Simulation summary

When the Ag-Cu compound AgCu5 (space group Pmmm) is calculated with optB88-vdW (remark: doubtful: it includes the strain energy of another functional's geometry), the ΔEf is 0.06 eV/atom.
We ran r2SCAN on ScPtSi (scandium platinum silicide) (space group Pnma) and found that its mean interband ε″ (800–2500 nm) is 25.
We ran r2SCAN on Nb2SbO7F (space group Cmmm) and found that its first-neighbor distance r(Sb–O) is 1.91 Å, its first-neighbor distance r(Nb–O) is 1.92 Å and its first-neighbor distance r(Nb–F) is 2.10 Å.
We ran HSE06 on La4PCl5 (space group C2/m) and found that its calculated E_gap is 0.00 eV.
We ran r²SCAN+rVV10 on ZnB2C8N8 (space group P-3m1) and found that its bulk modulus B is 22 GPa.
When MgGe(OH)6 (space group R-3) is calculated with HSE06+D3, the ΔEf is -1.53 eV/atom.
When Sr5FeTi4O15 (strontium iron titanium oxide) (space group C2/m) is calculated with r²SCAN+U, the formation energy relative to the convex hull is 17 meV atom⁻¹ and the theoretical density is 5.17 g cm⁻³.
We ran HSE06 on CdSiAsP (space group I212121) and found that its calculated Eg (direct) is 1.85 eV.
We ran r2SCAN on LaOS (space group I4/mmm) and found that its number of electrons in occupied 5d states per La atom is 1.3, its occupied La 5d band centre relative to the VBM is -3.31 eV, its number of electrons in occupied 4f states per La atom is 0.2, its occupied La 4f band centre relative to the VBM is -2.39 eV, its number of electrons in occupied 2p states per O atom is 4.7 and its occupied O 2p band centre relative to the VBM is -2.89 eV.
When GeO2N (space group Pm) is calculated with r²SCAN+rVV10, the bulk modulus B is 26 GPa.
When HfZrInN (space group P2/m) (1 + 1 superlattice) is calculated with vdW-DF2 (remark: doubtful: it includes the strain energy of another functional's geometry), the ΔEf is -0.92 eV/atom.
When I41/amd yttrium disilicide (103) on top of Pcca BiGaO3(001) is calculated with r²SCAN+rVV10 with HSE06 band edges (remark: this method failed a lab check: a barrier's change between two metals on one substrate), the n-SBH is 0.76 eV and the p-SBH is 2.18 eV.
When AgN3O4 (space group Pbca) is calculated with HSE06, the calculated E_gap is 3.47 eV.
We ran r2SCAN on ZrCo2SiC (space group Cmcm) and found that its magnetic moment is 0.00 μ_B/atom.
We ran r2SCAN on TaWMo (space group Fmm2) and found that its first-neighbor distance r(W–Mo) is 2.70 Å and its first-neighbor distance r(Ta–Mo) is 2.78 Å.
We ran r2SCAN on Au4BiSb3 (space group Pm-3m) and found that its reflectance trough wavelength is 570 nm and its reflectivity at the dip is 76 %.
We ran r2SCAN on NaBa4Ru3O12 (sodium barium ruthenium oxide) (space group P63mc) (remark: without LO-TO splitting) and found that its top zone-centre optical mode is 781 cm^-1.
When the Ba-Rh-Au compound Ba5Rh2Au (space group Fmmm) is calculated with HSE12, the density of states N(E) averaged over approximately EF ± 0.4 eV is 0.501 states/eV per atom.
When PtIn3Ga (space group C2/m) is calculated with r2SCAN, the Pt 5d partial density of states at the Fermi level per eV per Pt atom is 0.18, the In 5s partial density of states at the Fermi level per eV per In atom is 0.091, the In 5p partial density of states at the Fermi level per eV per In atom is 0.32, the Ga 4s partial density of states at the Fermi level per eV per Ga atom is 0.073 and the Ga 4p partial density of states at the Fermi level per eV per Ga atom is 0.23.
When n-type carriers in SnSO4 (space group Pnma) is calculated with HSE06 + spin-orbit coupling, the thermoelectric power at 300 K and a carrier density of 1e+18 cm⁻³ is -552 uV/K, the thermoelectric power at 300 K and a carrier density of 1e+19 cm⁻³ is -355 uV/K, the thermoelectric power at 300 K and a carrier density of 1e+20 cm⁻³ is -170 uV/K and the thermoelectric power at 300 K and a carrier density of 1e+21 cm⁻³ is -61 uV/K.
We ran HSE06 on Sr2CrVO6 (space group Fm-3m) and found that its max. abs. magnetic moment per Cr atom (within atomic spheres) is 2.34 μB.
We ran r2SCAN on the Ti-Nb-Mn compound TiNb2Mn (space group I4/mmm) and found that its magnitude of e²qQ/h at the Mn site is 6.25 MHz and its frequency of the uppermost Mn NQR line is 1.88 MHz.
We ran r²SCAN with HSE06 band edges on a Li dopant on a Ca site (LiCa) in Ca4AsPO (space group I4mm) (site 4b at 0 0.5 0.17, in the growth that favours it most) and found that its formation energy (charge 0, Fermi level at VBM) is 1.21 eV and its formation energy (charge -1, Fermi level at VBM) is 1.22 eV.
When PdFe2Te4 (space group C2/m) (spins up-down-up-down) is calculated with PBEsol, the maximum spin magnetic moment on a single atom is 1.025 μB.